Computed values

crystal & space group & system & method & result \\
\hline
CuAgZn$_{2}$ & Fm$\bar{3}$m, no. 225 & on the lattice of PdAgZn2 & LDA & density of states within about 0.2 eV of the Fermi energy 0.251 states/eV per atom; Fermi-surface average of v$_{F}$ 13.79 10⁵ m/s \\
Ba3Cu2O5 & Immm & - & r2SCAN & density of states within about 0.2 eV of the Fermi energy 0.208 states/eV per atom \\